First-principles data

hexagonal La₃Rh₂PdIn₃ [P6̄2m, No. 189] / r²SCAN / width of the hyperbolic region 0.00 eV / mean interband ε″ (800–2500 nm) 35
SrFe2(SO3)4 [P2/m], at 600 K / r2SCAN+U / 50% quantile of the κL-weighted phonon frequency distribution 57 cm^-1 / 90% quantile of the κL-weighted phonon frequency distribution 216 cm^-1
cubic perovskite TlCaF₃ / DD-PBE0 / calculated min. direct gap 7.322 eV / median energy of optical transitions 11.48 eV
triclinic C₄H₁₃NO₆P₂Zn [P1̄, No. 2] / r2SCAN+rVV10 / average phonon frequency of the N atoms 615 cm^-1 / average phonon frequency of the H atoms 1684 cm^-1 / average phonon frequency of the Zn atoms 186 cm^-1 / average phonon frequency of the C atoms 799 cm^-1 / average phonon frequency of the P atoms 609 cm^-1 / average phonon frequency of the O atoms 487 cm^-1
tetragonal HfNb₂Pd₉ [I4/mmm, No. 139] / r²SCAN / unsigned quadrupole coupling constant (QCC) of Nb 27.5 MHz / frequency of the uppermost Nb NQR line 4.59 MHz
tetragonal ordered Ga₀.₅Al₀.₅Sb [P4̄m2, No. 115], Si_Al, at the allowed chemical potentials that minimize its formation energy / r2SCAN+rVV10 with HSE06 band edges / formation energy in the +1 charge state with the Fermi level at the valence band maximum 0.14 eV / formation energy in the 0 charge state with the Fermi level at the valence band maximum 1.23 eV / formation energy in the -1 charge state with the Fermi level at the valence band maximum 2.75 eV
Mn3Ir [P63/mmc] / r²SCAN / average vacancy-set energy 1.72 eV
hexagonal W₃N [P6₃22, No. 182] / r²SCAN / E_form -0.04 eV per atom
Zr4CuZn [P4/mmm] / r²SCAN / unscreened free-electron (Drude) plasma energy 3.69 eV / lowest unscreened intraband plasma energy over electric-field directions 3.00 eV / lowest bulk plasmon energy 15.87 eV / localized surface plasmon resonance quality factor −ε1/ε2 at 633 nm 0.03 / αs (opaque sample) 40 % / VLT (10 nm film) 20 %
orthorhombic CuAgAu₂ [Pmm2, No. 25] / r²SCAN / average volume per atom 16.1 Å³/atom
Cmc21 Si2N2O(100) on P63/mmc WS2(0001) / r2SCAN+rVV10 / shortest nearest-neighbour distance across the interface 2.78 Å
monoclinic LiTl₂MnBr₆ [P2₁/c, No. 14] / r2SCAN+U+rVV10 / magnetization M 0.40 Bohr magnetons per atom